Formula	Space group	Method	Result
K2TaNbO6	P4/mmm	DFT (LDA)	unit cell volume 123.5 Å³; number of atoms in the cell 10
BaRuCuGe2	I-4m2	DFT (LDA)	cell volume V 200.2 Å³; number of atoms in the cell 10
PbCdSe2	P3m1	rVV10	volume of the unit cell (8 atoms) 236.5 Å³
Ag2ZnO4	I4_1/a	DFT (PBEsol)	volume of the unit cell 320.0 Å³; number of formula units Z 4